{"compound": "Mg₂Ge(110) (Fm3̄m) with an AlSb(110) (F4̄3m) overlayer", "method": "r2SCAN+rVV10", "W_sep [J m⁻²]": 1.55, "shortest interatomic distance across the interface [Å]": 2.52, "interface dipole barrier [eV]": 0.603}
{"compound": "CdInRh₂", "space_group": "Fm3̄m", "method": "r²SCAN", "reflectance at 450 nm [%]": 50, "reflectance at 550 nm [%]": 54, "reflectance at 633 nm [%]": 57, "reflectance at 650 nm [%]": 57}
{"compound": "Ga₅NbRh₆", "space_group": "Immm", "method": "r²SCAN", "ωp [eV]": 3.52, "√⟨v_F²⟩ [×10⁵ m/s]": 4.43, "product of electrical resistivity ρ and carrier mean free path λ [×10⁻¹⁶ Ω m²]": 18.6, "lowest plasma frequency ωp [eV]": 1.65, "max. plasma freq. [eV]": 5.13, "electrical resistivity times electron mean free path (ρ·λ) for transport along the best axis [×10⁻¹⁶ Ω m²]": 9.10}
{"compound": "F₂IO₂Tl", "space_group": "Pca2₁", "method": "r²SCAN", "Bader volume averaged over Tl sites [Å3]": 29.7, "Bader volume averaged over I sites [Å3]": 15.9, "Bader volume averaged over O sites [Å3]": 17.5, "Bader volume averaged over F sites [Å3]": 15.9}
{"compound": "Ba₂OTe(001) (P4/nmm) with a SiSe₂(110) (Ibam) overlayer", "method": "r2SCAN+rVV10", "W_sep [J m⁻²]": 0.207, "shortest interatomic distance across the interface [Å]": 3.35, "interface dipole barrier [eV]": 0.0750}
{"compound": "Sb₅Sr₃", "space_group": "P1̄", "method": "r2SCAN+rVV10", "ρλ along the worst axis [×10⁻¹⁶ Ω m²]": 114}
{"compound": "ordered Rb₀.₅Li₀.₅NdS₂", "space_group": "Cmcm", "method": "r2SCAN+rVV10 shifted to the HSE06 gap", "remark": "4f levels left out", "calculated optical absorption onset relative to Eg [eV]": 0.44, "direct-transition absorption onset at α = 10 × 10⁴ cm⁻¹ [eV]": 3.44, "coefficient of direct absorption for 589 nm light [per μm]": 0.00, "limiting efficiency of a 0.5-micrometre-thick solar cell based on the direct absorption spectrum [%]": 3.8}
{"compound": "rutile O₂Sn", "method": "r²SCAN", "binding energy Eb of the Frohlich hole polaron [meV]": 188, "binding energy Eb of the Frohlich electron polaron [meV]": 72}
{"compound": "Ag₂Li₂MoO₄", "space_group": "C2/m", "system": "on the lattice of Na2Li2MoO4", "method": "HISS", "calculated band gap Eg [eV]": 0.00}
{"compound": "MgO₅Ti₂", "space_group": "Cmc2₁", "method": "r²SCAN", "position of the strongest Raman peak [1/cm]": 134, "area percentage of the strongest Raman peak": 15, "Raman efficiency dS/dΩ of the most intense line [×10⁻⁹ per cm per sr]": 380, "total Raman efficiency S_tot [×10⁻⁹ per cm per sr]": 2600, "⟨ε∞⟩": 4.89}
{"compound": "Co2PdPt4", "space_group": "I4mm", "method": "EAM (force field)", "remark": "without LO-TO splitting", "highest optical phonon frequency at Γ [1/cm]": 242}
{"compound": "Rb4InI5", "space_group": "I4", "method": "r2SCAN+rVV10", "formation enthalpy [eV per atom]": -1.46}